| formula | symmetry | theory | result |
|---|---|---|---|
| In(H2PO2)3 | R-3 | r2SCAN | net magnetic moment μ 0.00 μB/atom |
| monoclinic CuZnP2O7 | #5 | r2SCAN | calculated density 4.22 g/cm3; decomposition energy ΔEd (compound minus competing phases) 15 meV atom⁻¹; cohesive energy of the solid 4.90 eV/atom |
| cubic cesium hexaiodohafnate (Cs2HfI6) | #225 | PBEsol | Poisson's ratio νH in the Hill approximation 0.267; longitudinal sound speed in the polycrystalline material 1.902 km/s; transverse elastic wave velocity in the polycrystal 1.073 km/s; elastic-constant Debye temperature TD 101.8 K |
| rhombohedral CaNi3 | #166 | PBE | formation energy per atom -0.17 eV/atom |